Computed values

## Sn(110) [I4₁/amd] grown on Hf₃Si₂(110) [P4/mbm], coincidence cell 3
r2SCAN+rVV10 results
separation work: 2.98 J m-2
minimum distance across the interface d_min: 2.78 Å
work function of Sn minus that of Hf₃Si₂: 0.372 eV